First-principles data

r²SCAN predicts that marcasite-type MnSb2 in Pnnm has a convex hull distance ΔE$_{hull}$ of 48 meV per atom, a crystal binding energy relative to isolated atoms of 2.88 eV/atom, an electronic DOS g(E$_{F}$) of 0.36 per eV per atom, a band-structure Sommerfeld coefficient γ$_{band}$ of 2.52 mJ/(mol K²), a ρ$_{calc}$ of 6.80 g/cm³ and a formation enthalpy with spin-orbit coupling of -0.109 eV/atom. r²SCAN gives rock-salt YbO a convex hull distance ΔE$_{hull}$ of 0.0 meV per atom, a crystal binding energy relative to isolated atoms of 5.61 eV/atom, an electronic DOS g(E$_{F}$) of 0.51 per eV per atom, a band-structure Sommerfeld coefficient γ$_{band}$ of 2.40 mJ/(mol K²), a ρ$_{calc}$ of 11.56 g/cm³ and a formation enthalpy with spin-orbit coupling of -3.176 eV/atom. r²SCAN predicts that monoclinic MnZrS$_{3}$ in P2$_{1}$/m, No. 11 has a constant-volume heat capacity (Cv, 50 K) of 22.0 J/(mol K), a constant-volume heat capacity (Cv, 100 K) of 63.0 J/(mol K), a constant-volume heat capacity (Cv, 200 K) of 101.5 J/(mol K), a constant-volume heat capacity (Cv, 298 K) of 113.0 J/(mol K), a constant-volume heat capacity (Cv, 600 K) of 121.5 J/(mol K) and a constant-volume heat capacity (Cv, 1000 K) of 123.5 J/(mol K). r²SCAN+rVV10 gives α-As$_{2}$Te$_{3}$ a vibrational contribution to the entropy at 50 K of 41.0 J/(mol K), a vibrational contribution to the entropy at 100 K of 98.5 J/(mol K), a vibrational contribution to the entropy at 200 K of 175.0 J/(mol K), a vibrational contribution to the entropy at 298 K of 222.5 J/(mol K), a vibrational contribution to the entropy at 600 K of 308.5 J/(mol K) and a vibrational contribution to the entropy at 1000 K of 372.0 J/(mol K). Measurements on As2Te3 (C2/m) find a standard entropy of 226.4 J/(mol K) (monoclinic, 298.15 K). r²SCAN predicts that Y3NiPdCuAl3 in P-6 has a convex hull distance ΔE$_{hull}$ of 0.0 meV per atom, a crystal binding energy relative to isolated atoms of 4.65 eV/atom, an electronic DOS g(E$_{F}$) of 0.65 per eV per atom, a band-structure Sommerfeld coefficient γ$_{band}$ of 13.86 mJ/(mol K²) and a ρ$_{calc}$ of 5.60 g/cm³. PBEsol+DMFT gives rhombohedral Nb$_{2}$GeSe$_{2}$ in R$\bar{3}$m, No. 166 a coefficient of the T-linear term in the electronic heat capacity of 7.190 mJ/(mol K²). PBEsol+DMFT gives the (10-10) surface of Ti5Ru in P63/mmc (9.4 Å film) a coefficient of the T-linear term in the electronic heat capacity of 21.990 mJ/(mol K²). r²SCAN, harmonic gives monoclinic In$_{5}$S$_{7}$ in C2/m, No. 12 an upper-to-lower edge frequency ratio of the lowest phonon band gap (r2SCAN, 1 if no gap) of 1, a r2SCAN zero-point vibrational energy of 31.9 meV per atom and a vib. entropy (298 K, r2SCAN) of 416 J/(mol K).